First-principles data

C₁₃H₁₁CuNO₄ (space group Cc) by r²SCAN+rVV10 shifted to the HSE06 gap -> photon energy at which the direct absorption coefficient reaches 1 μm⁻¹ 3.26 eV, calculated onset–gap separation (E_onset − E_gap) 0.18 eV, photon energy at which the direct absorption coefficient reaches 10 μm⁻¹ 3.60 eV, α_dir(589 nm) 0.00 per μm, η_max of an ideal 0.5 μm thick solar cell (direct transitions only) 2.0 %